DFT results

PtPdSr6 (Amm2, no. 38) was studied in r²SCAN+rVV10, where its average volume of strontium atoms by Bader partitioning equals 33.5 Å3, its average volume of palladium atoms by Bader partitioning equals 51.5 Å3 and its average volume of platinum atoms by Bader partitioning equals 51.7 Å3.
Sc5ZrAl2 (Pbam) was studied in r2SCAN, where its average volume of scandium atoms by Bader partitioning equals 15.2 Å3, its average volume of zirconium atoms by Bader partitioning equals 29.4 Å3 and its average volume of aluminum atoms by Bader partitioning equals 33.8 Å3.
Within r2SCAN, SnCuDy3Se7 (P6_3, no. 173) is found to have an average volume of dysprosium atoms by Bader partitioning of 16.9 Å3, an average volume of copper atoms by Bader partitioning of 15.0 Å3, an average volume of tin atoms by Bader partitioning of 18.5 Å3 and an average volume of selenium atoms by Bader partitioning of 29.6 Å3.
Zr5NbZn4 (P4/mmm) was studied in r2SCAN, where its average volume of zirconium atoms by Bader partitioning equals 17.1 Å3, its average volume of niobium atoms by Bader partitioning equals 22.6 Å3 and its average volume of zinc atoms by Bader partitioning equals 20.1 Å3.
Within r2SCAN, ScZrF6 (Fm-3m) is found to have an average volume of scandium atoms by Bader partitioning of 8.8 Å3, an average volume of zirconium atoms by Bader partitioning of 11.8 Å3 and an average volume of fluorine atoms by Bader partitioning of 17.1 Å3.
Within r2SCAN, Cu2IrZr3 (Cmmm, no. 65) is found to have an average volume of zirconium atoms by Bader partitioning of 14.5 Å3, an average volume of iridium atoms by Bader partitioning of 25.3 Å3 and an average volume of copper atoms by Bader partitioning of 18.1 Å3.
Within r2SCAN, Ga4Zr2Y (I4/mmm, no. 139) is found to have an average volume of yttrium atoms by Bader partitioning of 16.9 Å3, an average volume of zirconium atoms by Bader partitioning of 16.7 Å3 and an average volume of gallium atoms by Bader partitioning of 22.2 Å3.
VTlK2Cl6 (P-1, no. 2) was studied in r²SCAN+U+rVV10, where its average volume of potassium atoms by Bader partitioning equals 22.6 Å3, its average volume of thallium atoms by Bader partitioning equals 31.5 Å3, its average volume of vanadium atoms by Bader partitioning equals 9.3 Å3 and its average volume of chlorine atoms by Bader partitioning equals 32.5 Å3.
C15 Ir2Pu was studied in r2SCAN, where its average volume of plutonium atoms by Bader partitioning equals 18.1 Å3 and its average volume of iridium atoms by Bader partitioning equals 18.0 Å3.
Within r2SCAN, Sc4GeSiN (Cmcm, no. 63) is found to have an average volume of scandium atoms by Bader partitioning of 11.4 Å3, an average volume of germanium atoms by Bader partitioning of 34.0 Å3, an average volume of silicon atoms by Bader partitioning of 34.2 Å3 and an average volume of nitrogen atoms by Bader partitioning of 13.3 Å3.
NiGeTe (P2_1/c, no. 14) was studied in r2SCAN, where its average volume of nickel atoms by Bader partitioning equals 13.2 Å3, its average volume of germanium atoms by Bader partitioning equals 17.8 Å3 and its average volume of tellurium atoms by Bader partitioning equals 26.1 Å3.
Pt6MnCr (P-6m2, no. 187) was studied in r2SCAN, where its average volume of chromium atoms by Bader partitioning equals 9.5 Å3, its average volume of manganese atoms by Bader partitioning equals 9.6 Å3 and its average volume of platinum atoms by Bader partitioning equals 16.8 Å3.
Within r²SCAN+rVV10, PdSb3Se6 (P2_1/m, no. 11) is found to have an average volume of palladium atoms by Bader partitioning of 16.4 Å3, an average volume of antimony atoms by Bader partitioning of 24.6 Å3 and an average volume of selenium atoms by Bader partitioning of 29.5 Å3.
CoZr2P2 (P6_3/mmc, no. 194) was studied in r2SCAN, where its average volume of zirconium atoms by Bader partitioning equals 13.3 Å3, its average volume of cobalt atoms by Bader partitioning equals 12.4 Å3 and its average volume of phosphorus atoms by Bader partitioning equals 20.4 Å3.
Zn23Dy6 (Fm-3m, no. 225) was studied in r2SCAN, where its average volume of dysprosium atoms by Bader partitioning equals 18.8 Å3 and its average volume of zinc atoms by Bader partitioning equals 16.3 Å3.
Within r2SCAN, Rh5Ir4Cu (P4/mmm) is found to have an average volume of rhodium atoms by Bader partitioning of 13.4 Å3, an average volume of iridium atoms by Bader partitioning of 14.8 Å3 and an average volume of copper atoms by Bader partitioning of 10.9 Å3.